DFT results

monoclinic AuBrClINa4 (space group P2/m, no. 10), -1.6% uniaxial strain along [001] by r2SCAN meta-GGA => static dielectric constant κ 7.1
tetragonal AlBGa2N4 (space group P-42m, no. 111) by DFT (PBEsol) => static dielectric constant κ 10.4
rhombohedral MgO12S3Zr (space group R3c, no. 161) by r2SCAN meta-GGA (remark: has imaginary modes) => static dielectric constant κ 7.3
Na2PbP2O7 (space group P-1) by r2SCAN meta-GGA => static dielectric constant κ 11.0